Calculated properties

According to r2SCAN, Zn<sub>3</sub>V (R-3m) has a maximum sphere-projected spin moment of 1.51 Bohr magnetons.